Computed values

compound; symmetry; functional; result
tetragonal BaNa₇PU; P4/nmm; r2SCAN meta-GGA; unit cell volume (Z = 2) 741.4 Å³
orthorhombic Ba₃Pb₅; Cmcm; r2SCAN meta-GGA; "unit cell volume 1196 Å³; number of formula units Z 4; volume per atom 37.36 Å³"
trigonal Cd₂MgSTe₂; P3m1; DFT (PBEsol); "unit cell volume 181.5 Å³; number of formula units Z 1"
orthorhombic BNb; Pnma; r2SCAN meta-GGA; unit-cell volume (Z = 4) 91.52 Å³
orthorhombic AlAsGa₂P₂; Fmmm; SevenNet-l3i5 (machine-learned potential); unit-cell volume (24 atoms) 412.6 Å³
trigonal Li₂P₂Ti; P-3m1; r2SCAN meta-GGA; unit cell volume (Z = 1) 77.30 Å³
monoclinic AsGaO₄; C2/m; r2SCAN meta-GGA; unit cell volume (24 atoms) 263.0 Å³
rhombohedral NaRhTe₂; R3m; revTPSS; "volume of the conventional unit cell (hexagonal axes) 306.1 Å³; number of atoms in the cell 12"
monoclinic CuIr₂Rh₂; Cm; r2SCAN+SOC; "volume of the unit cell (Z = 2) 135.6 Å³; volume per atom 13.56 Å³"
orthorhombic AsPV; Pnma; DFT (PBE); unit cell volume (12 atoms) 172.7 Å³
rhombohedral Mo₄V; R-3m; DFT (PBEsol); cell volume (hexagonal axes, 15 atoms) 222.4 Å³
trigonal AsN₂Th₂; P-3m1; r2SCAN meta-GGA; "volume of the conventional unit cell 103.8 Å³; number of atoms in the cell 5"